Computed values

crystal & symmetry & theory & result \\
\hline
weberite-type Na$_2$Te$_2$O$_7$ & - & r2SCAN & bulk over shear modulus 1.39; longitudinal sound speed 6.63 km/s; transverse sound speed 4.02 km/s; mean sound speed 4.44 km/s; Debye temperature 571 K; minimum lattice thermal conductivity 1.5 W/(m K) \\
PbTe$_2$ & Pa$\bar{3}$, #205 & r2SCAN+rVV10 and r2SCAN & strongest infrared line 81 cm-1; strongest infrared line's intensity 322 km/mol; total infrared intensity 462 km/mol; highest polar longitudinal frequency 106 cm-1 \\